Computed values

compound  symmetry  system  functional  c-axis lattice thermal conductivity at 300 K from the Boltzmann transport equation with r2SCAN [W/m-K]
KSnSb  P63mc  temperature: 300  DFT-r2SCAN  1.37